Within PET-MAD-S 1.6 (machine-learned potential), the magnesium beryllium zinc selenide MgBeZn3Se5 (Imm2, orthorhombic) is found to have a unit-cell volume of 444.2 Å³, a number of atoms in the cell of 20 and a volume per atom of 22.21 Å³.
Ga2Al2As3Sb (Fmm2, orthorhombic) was studied in PET-MAD-S 1.6 (machine-learned potential), where its unit cell volume equals 779.0 Å³ and its number of formula units Z equals 4.